DFT results

MgW₄Ir₅ (P4/mmm)
functional: DFT (r2SCAN)
elastic tensor component C11: 618 GPa
elastic tensor component C12: 89.5 GPa
elastic tensor component C13: 191 GPa
elastic tensor component C33: 409 GPa
elastic tensor component C44: 198 GPa
elastic tensor component C66: 104 GPa

CsPo₂O₆ (Fd3̄m)
functional: DFT (r2SCAN)
elastic tensor component C11: 158 GPa
elastic tensor component C12: 55.7 GPa
elastic tensor component C44: 63.6 GPa

Sm₃CuGeS₇ (P6₃)
functional: DFT (r2SCAN)
elastic tensor component C11: 129 GPa
elastic tensor component C12: 41.4 GPa
elastic tensor component C13: 53.4 GPa
elastic tensor component C33: 89.7 GPa
elastic tensor component C44: 39.0 GPa

Y₂Ga₂Al (C2/m)
functional: DFT (r2SCAN)
elastic tensor component C11: 132 GPa
elastic tensor component C12: 62.7 GPa
elastic tensor component C13: 34.7 GPa
elastic tensor component C22: 136 GPa
elastic tensor component C23: 43.6 GPa
elastic tensor component C33: 152 GPa